Computed values

When the niobium antimonide Nb3Sb in Pm-3n is calculated with r2SCAN, the rms electron speed at EF is 0.36 ×10⁶ m/s, the ω_log is 20 meV, the root-mean-square phonon energy ħω_2 weighted by electron–phonon coupling is 22 meV, the λ⟨ω²⟩ is 160 meV², the phonon energy at which the cumulative electron-phonon coupling λ(ω) reaches half its total is 21 meV and the ħω_max is 31 meV. When Sn4P3 (tetratin triphosphide) in R-3m is calculated with r2SCAN, the rms electron speed at EF is 0.87 ×10⁶ m/s, the ω_log is 16 meV, the root-mean-square phonon energy ħω_2 weighted by electron–phonon coupling is 20 meV, the λ⟨ω²⟩ is 180 meV², the phonon energy at which the cumulative electron-phonon coupling λ(ω) reaches half its total is 20 meV and the ħω_max is 31 meV.